monoclinic SrGeS2 (space group Pm, monoclinic)
functional: r²SCAN
remark: signs depend on the cell's orientation
Pockels tensor component r23: 1.68 pm/V
Pockels tensor component r53: -1.47 pm/V
Pockels tensor component r33: -1.09 pm/V
Pockels tensor component r13: 1.03 pm/V